First-principles data

| Crystal | Symmetry | Functional | Remark | Result |
|---|---|---|---|---|
| ZrHg₃SiTe | P4/nmm, no. 129 | r2SCAN | - | total magnetization per formula unit 0.00 μ_B |
| CoIrO₃ | P1̄, no. 2 | r²SCAN+U | - | total magnetic moment per formula unit 0.00 μB |
| FeNi₂ | Fd3̄m, no. 227 | LDA | another spin order may be lower | magnetic moment 3.82 μB per formula unit |
| YTi₅ | P6̄2m, no. 189 | r2SCAN | - | net magnetic moment 0.00 μB per formula unit |